Q: What does r2SCAN give for GeLaPd (No. 12)?
A: The total spin moment is 0.00 μB per formula unit.

Task: estimate the r2SCAN+rVV10 result for CeIn3Te6Y2 (No. 12).
Answer: total spin moment 1.00 μB per formula unit

Q: What does r2SCAN+rVV10 give for BAsO3 (R3)?
A: The total spin moment is 0.00 μB per formula unit.

Q: What does r2SCAN give for AgLaO3 (No. 167) (remark: the magnetic order is undecided)?
A: The total spin moment is 0.00 μB per formula unit.

Task: estimate the r2SCAN result for Ag2Re4O13 (I4/mmm).
Answer: total spin moment 0.00 μB per formula unit

Task: estimate the r2SCAN result for Al2SnSi2 (Amm2).
Answer: total spin moment 0.00 μB per formula unit

Q: What does r2SCAN give for FeReV6 (No. 139)?
A: The total spin moment is 0.00 μB per formula unit.

Task: estimate the HSE06 result for Pt10FeNi (P2/m) (remark: not the ground state).
Answer: total spin moment 8.49 μB per formula unit